P4/mbm Nb3Si2(110) on I4mm Pb2ZrTiO6(100) [perovskite (110)] by r²SCAN+rVV10 (remark: this method failed a lab check: work of separation) -> ideal work of separation 2.89 J/m²
RbS3Br (R3m) by LDA -> formation energy per atom -0.5 eV/atom
SrZnSi2 (Pnma) by r2SCAN -> Si–Si nearest-neighbor distance 2.34 Å, shortest Zn–Si bond length 2.54 Å, shortest Sr–Si bond length 3.11 Å
In2Ga6Sn (P-3m1) by r2SCAN -> volume per atom 22 A^3/atom
NaScSnCl6 (P-31c) by r²SCAN+rVV10 -> electron band mass 1.50 m_0
MgPd5P4 (Pmm2) by r²SCAN+rVV10 -> density 7.24 g/cc, signed distance to the hull of all other phases (positive above) 158 meV atom⁻¹, cohesion energy 4.24 eV/atom, D(E_F) 0.40 per eV per atom
SnClF (tin(II) chloride fluoride) (Pnma) by r²SCAN+rVV10 -> energy separation ΔE to the next valence band 0.00 eV
Sc2RuPt (P4/mmm) by r2SCAN -> formation energy per atom -1.1 eV/atom
La3Co3Cu (Cmcm) by r2SCAN -> electric field gradient (EFG) V_zz at copper nuclei -6.29 ×10²¹ V/m², EFG asymmetry parameter η at the Cu site 0.20, magnitude of e²qQ/h at the Cu site 33.5 MHz, highest ν_NQR(Cu) 16.8 MHz
AcCd3P3 (P63/mmc) by r²SCAN+rVV10 -> density of states effective mass for electrons 1.5 m_0, CB effective density of states at room temperature 4.5e+19 per cm³, spacing of the two lowest CBs 0.00 eV, effective mass (holes) 0.51 m_0, density of states effective mass of holes 0.91 m_0, effective valence band density of states (300 K) 2.2e+19 per cm³
Sr2BN2F (Pnma), N on the B site, in the growth that favours it most by r²SCAN with HSE06 band edges -> defect formation energy of the +1 charge state for E_F at the valence band edge 0.28 eV, defect formation energy of the -1 charge state for E_F at the valence band edge 4.67 eV, defect formation energy of the -2 charge state for E_F at the valence band edge 8.44 eV
Cs2ZnI4 (cesium tetraiodozincate) (Pnma) by HSE06 -> calculated minimum vertical gap between the valence and conduction bands 4.37 eV, calculated E_g^SOC 4.10 eV, calculated smallest direct gap including spin–orbit coupling (SOC) 4.10 eV
Hf3NiIr2Al3 (P-62m) by r2SCAN -> incompressibility 176 GPa
Ag2MnSnS4 (I-4) by r2SCAN -> shear modulus 14.1 GPa, elastic modulus (E) 39.2 GPa, Poisson's ratio ν 0.39, density 4.55 g/cc, bulk modulus of elasticity 57.4 GPa, universal anisotropy index A^U 1.0; vs experiment: Ag2MnSnS4 (agmantinite, orthorhombic, Pmn21): density 4.574 g/cm³ (calculated from X-ray cell)
Ag7Cu3 (C2/m), at 12 GPa by MACE-MPA-0 (machine-learned potential) -> volume per atom 15 A^3/atom
Ca2InSi2 (P4/mbm) by r2SCAN -> imaginary part of the dielectric constant due to interband transitions at 3 eV 17, imaginary part of the dielectric constant due to interband transitions at 5 eV 5.7
CsInO (Cmce) by r²SCAN+rVV10 -> 450 nm reflectance 30 %, 550 nm reflectance 35 %, 633 nm reflectance 36 %, 650 nm reflectance 36 %
ZnBe3Se4 (P-43m) by r2SCAN -> Pugh's ratio B/G 1.61, longitudinal sound velocity 5.51 km/s, sound velocity v_T (shear mode) 3.21 km/s, Debye-averaged speed of sound 3.56 km/s, Debye temperature (Θ_D) 401 K, minimum lattice thermal conductivity 0.95 W m-1 K-1
Sc2Ir2GaAl3 (Cm) by r2SCAN -> N(E_F) with SOC 0.54 per eV per atom
Ca4BiTe2I (I4/mmm) by LDA (remark: without LO-TO splitting) -> ω_max(Γ) 185 1/cm
L12 NbRu3, Pb-for-Nb substitution, 1 in 8 by rev-vdW-DF2 -> average DOS within approximately ±0.4 eV of the Fermi level 1.161 states/eV per atom
Ti4SiAsN2 (P-6m2) by r2SCAN -> imaginary part of the dielectric constant due to interband transitions at 3 eV 13, imaginary part of the dielectric constant due to interband transitions at 5 eV 9.1
Gd3(BO3)S3 (P-1), (001) surface, ending in S over S and Gd by r2SCAN -> surface formation energy 0.6 J/m²
Tl2HgBr8 (C2/m) by r²SCAN+rVV10 shifted to the HSE06 gap -> refractive index in the long-wavelength limit 2.14, high-frequency dielectric constant 4.57, real part of the complex refractive index at 589 nm 2.33, double refraction at long wavelengths 0.150, optical birefringence at 589 nm 0.157, photon energy at which the direct absorption coefficient reaches 1 μm⁻¹ 2.34 eV
Pt2Co5Rh3Ni6 (C2) by SevenNet-0 (machine-learned potential) -> modulus of rigidity (Hill average) 66.42 GPa, Hill Young's modulus E_H 181.0 GPa, highest Γ-point phonon frequency of the simulation cell 270.7 1/cm, energy relative to the composition-weighted average of PtCo4Ni3 and PtRh4Ni3 in their Pmm2 forms -1.493 meV atom⁻¹, polycrystalline Poisson's ratio ν (Hill average) 0.363, isotropic aggregate V_P 5.207 km/s
Ti6IrAu (Pm-3) by r2SCAN -> Bader volume averaged over Ti sites 12.1 Å3, Bader volume averaged over Ir sites 28.8 Å3, Bader volume averaged over Au sites 27.2 Å3
BaCaN (R3m) by r²SCAN+rVV10 -> Ba 5d PDOS at E_F (states/eV/Ba atom) 0.37, Ca 3d PDOS at E_F (states/eV/Ca atom) 0.19, N 2p PDOS at E_F (states/eV/N atom) 0.10
K2CoCl4 (potassium tetrachlorocobaltate) (P21/c) by r²SCAN+U+rVV10 (remark: without LO-TO splitting) -> ω_max(Γ) 324 1/cm
HfMnSb2 (P-3m1) by r2SCAN -> Bader volume averaged over Hf sites 16.1 Å3, Bader volume averaged over Mn sites 13.7 Å3, Bader volume averaged over Sb sites 32.0 Å3
Y2PdPt4Ga3 (P-4m2) by r2SCAN -> Y 4d PDOS at E_F (states/eV/Y atom) 0.50, Pd 4d PDOS at E_F (states/eV/Pd atom) 0.26, Pt 5d PDOS at E_F (states/eV/Pt atom) 0.19, Ga 4s PDOS at E_F (states/eV/Ga atom) 0.060, Ga 4p PDOS at E_F (states/eV/Ga atom) 0.35
chalcopyrite BeSnP2, at 600 K by r2SCAN -> a-axis κ_ph within one 100 nm crystallite 6.3 W m-1 K-1, single-grain lattice thermal conductivity κ_l (b axis, 100 nm grain) 6.3 W m-1 K-1, intragrain lattice thermal conductivity along c for a grain size of 100 nm 5.9 W m-1 K-1
Al2GeO5 (Pnnm) by r2SCAN -> dν/dP of the highest-wavenumber mode 5.5 cm-1/GPa, γ_i of the highest-frequency mode 0.81, lowest Grüneisen parameter among modes from 50 cm-1 upward -3.8, K_0 149 GPa